{"compound": "CrN9Ta17", "space_group": "Cm", "method": "PBEsol+DMFT at 600 K, paramagnetic", "mass enhancement by DMFT": 1.54, "electronic heat capacity coefficient γ by DMFT, per formula unit [mJ/(mol K²)]": 45.0, "instantaneous local moment by DMFT [μB]": 2.68, "lasting local moment by DMFT [μB]": 1.82}